{"compound": "InMoO4F", "space_group": "C2/m", "system": "at 3 GPa", "method": "DFT-r2SCAN", "lowest optical phonon at the zone centre (negative if imaginary) [cm⁻¹]": 18.28, "mean electronic relative permittivity": 3.235, "long-wavelength refractive index (mean over directions)": 1.798}
{"compound": "Rb3Tl2Br9", "space_group": "P-3m1", "method": "r2SCAN+rVV10", "bulk over shear modulus": 2.90, "longitudinal sound speed [km/s]": 2.44, "transverse sound speed [km/s]": 1.18, "mean sound speed [km/s]": 1.33, "Debye temperature [K]": 122, "minimum lattice thermal conductivity [W/(m K)]": 0.25}